Ni4(SeO3)2ClF3 (Pc)
functional: r2SCAN meta-GGA
unit-cell volume (Z = 2): 398.4 Å³

AuHfInIr (#216)
functional: DFT (PBEsol)
unit cell volume: 284.4 Å³
number of formula units Z: 4

CoCuLa<sub>2</sub>O<sub>6</sub> (#148)
functional: r2SCAN+rVV10
cell volume (hexagonal axes, Z = 3): 340.5 Å³

GeSc<sub>2</sub>Te<sub>4</sub> (#66)
functional: DFT (PBE)
volume of the conventional unit cell: 820.7 Å³
number of formula units Z: 4

CrMoN<sub>4</sub>V<sub>2</sub> (#187)
functional: MACE-MPA-0 (machine-learned potential)
unit-cell volume (Z = 1): 72.52 Å³
volume per atom: 9.065 Å³

zinc-blende GaN
functional: r2SCAN+D4
unit-cell volume: 90.58 Å³
number of formula units Z: 4

AgS (#12)
functional: r2SCAN+D4
unit cell volume: 167.0 Å³
number of atoms in the cell: 8

IrSe<sub>2</sub> (#164)
functional: PBE+D3(BJ)
unit cell volume (Z = 1): 58.31 Å³

chalcopyrite AgAlTe<sub>2</sub>
functional: BLYP
unit-cell volume: 534.9 Å³
number of atoms in the cell: 16
volume per atom: 33.43 Å³

Ga<sub>3</sub>LiZr<sub>5</sub> (#193)
functional: r2SCAN meta-GGA
unit-cell volume (18 atoms): 348.3 Å³

ClHg<sub>2</sub>P<sub>3</sub> (#15)
functional: DFT (PBEsol)
unit-cell volume: 518.0 Å³
number of formula units Z: 4

LaSr2NbO6 (P4/mmm)
functional: SevenNet-0 (machine-learned potential)
volume of the conventional unit cell (10 atoms): 163.8 Å³